Na₂AuBi (Cmcm), temperature: 300 / Boltzmann equation in r2SCAN+rVV10 / mean fractional phonon linewidth at room temperature from r²SCAN Boltzmann transport calculations: 9.82 %